crystal  symmetry  functional  result
1T-HfSe2  P-3m1  PET-MAD-S 1.6+D3(BJ) (machine-learned potential)  cell volume 75.27 Å³; number of formula units Z 1; volume per atom 25.09 Å³
SnIr₂Tb₂  C2/c, no. 15  r2SCAN  unit cell volume 431.6 Å³; number of formula units Z 4
Sn₃Si₅  P3m1, no. 156  PET-OMat-S (machine-learned potential)  unit-cell volume 204.5 Å³; number of formula units Z 1; volume per atom 25.57 Å³
NiPtAgW  I-4m2, no. 119  optB86b-vdW  unit cell volume 115.5 Å³; number of formula units Z 2
RbLi2YCl6  R-3  r2SCAN+rVV10  unit cell volume (hexagonal axes, 30 atoms) 854.8 Å³
Ge₃SiO₈  Pmm2, no. 25  MACE-MPA-0 (machine-learned potential)  cell volume V 222.8 Å³; number of formula units Z 2
Pt₄Pd₂FeCr  P4/mmm, no. 123  PBEsol  conventional cell volume 114.1 Å³; number of formula units Z 1; volume per atom 14.26 Å³
enargite-type Cu₃PS₄  -  PBEsol  volume of the unit cell (Z = 2) 267.7 Å³
Zn₃CuSr  Cmcm, no. 63  PET-OMat-S (machine-learned potential)  conventional cell volume 402.1 Å³; number of atoms in the cell 20; volume per atom 20.11 Å³
Mg₇Y₂  R3m, no. 160  r2SCAN  cell volume (hexagonal axes, 54 atoms) 1382 Å³; volume per atom 25.59 Å³
Hf5NiSb3  P63/mcm  r2SCAN+rVV10  conventional cell volume (Z = 2) 355.1 Å³
InCu₃  I4/mmm, no. 139  HSEsol  cell volume V (8 atoms) 109.7 Å³; volume per atom 13.72 Å³